Simulation summary

Within DFT (r2SCAN), monoclinic Ba2Cu2ZrS5 (C2/m) (at T = 300 K) is found to have a median free path (heat carriers) of 17 nm, a median speed (heat carriers) of 2.2 km/s and a median lifetime (heat carriers) of 8.1 ps.